DFT results

Calculations on intermetallic Cu9Zn7Ga2 (P-31m, no. 162) with r2SCAN yield a median-to-maximum ratio of the plasma frequencies along the three principal axes of 1, an α_sol (flat surface) of 23 %, a daylight transmittance at a film thickness of 10 nm of 34 %, a −ε′/ε″ (633 nm) of 0.70, a reflectance at 633 nm of 57 % and a difference in reflectivity between polarization directions at a wavelength of 633 nm of 4 points.
Calculations on intermetallic NbVCo (Amm2, no. 38) with r2SCAN yield a median-to-maximum ratio of the plasma frequencies along the three principal axes of 0.99, an α_sol (flat surface) of 36 %, a daylight transmittance at a film thickness of 200 nm of 0.00 %, a −ε′/ε″ (555 nm) of 0.06, a reflectance at 555 nm of 61 % and a difference in reflectivity between polarization directions at a wavelength of 555 nm of 2 points.
Calculations on the lead telluride Pb5Te2 (R-3m, no. 166) with r2SCAN yield a median-to-maximum ratio of the plasma frequencies along the three principal axes of 1, an α_sol (flat surface) of 36 %, a daylight transmittance at a film thickness of 10 nm of 14 %, a −ε′/ε″ (350 nm) of 0.99, a reflectance at 350 nm of 64 % and a difference in reflectivity between polarization directions at a wavelength of 350 nm of 14 points.
With r²SCAN+rVV10, we obtain for Hf4CN (Cmmm, no. 65) a median-to-maximum ratio of the plasma frequencies along the three principal axes of 0.75, an α_sol (flat surface) of 51 %, a daylight transmittance at a film thickness of 10 nm of 35 %, a −ε′/ε″ (1064 nm) of 0.00, a reflectance at 1064 nm of 55 % and a difference in reflectivity between polarization directions at a wavelength of 1064 nm of 16 points.
Calculations on Ba5C24F8 (P-3) with r2SCAN yield a median-to-maximum ratio of the plasma frequencies along the three principal axes of 1, an α_sol (flat surface) of 73 %, a −ε′/ε″ (555 nm) of 0.00, a reflectance at 555 nm of 10 % and a difference in reflectivity between polarization directions at a wavelength of 555 nm of 4 points.